Computed values

LaFe2C2 (space group Fddd), (010) surface, film 6.4 angstroms in thickness
functional: DFT (r2SCAN)
workfunction: 3.18 eV

LaFeRhGe2 (space group I-4m2), (101) surface, Fe-terminated, with Ge beneath
functional: DFT (r2SCAN)
workfunction: 4.34 eV

Sr2InAl3 (space group Cm), (20-1) surface, ending in Sr over Al and In
functional: DFT (r2SCAN)
workfunction: 2.82 eV

Mg5Pt3 (space group I4/mcm), (101) surface, film 11.7 angstroms in thickness
functional: DFT (LDA)
workfunction: 3.46 eV